Computed values

formula  space group  theory  result
Cu2ZnHfS4  #121  DFT-r2SCAN  formation enthalpy -0.9 eV/atom
Fe3VSe4  P-4  DFT-r2SCAN  shortest Fe–Se distance 2.42 angstrom; shortest V–Se distance 2.42 angstrom
Au2HgSnS3Te  #8  vdW-DF3-opt2  N(E) within ~0.2 eV of E_F 0.122 states/eV per atom
Sc2VAl3  #166  DFT-r2SCAN  (ρλ)_max (worst transport axis) 94.4 ×10⁻¹⁶ Ω m²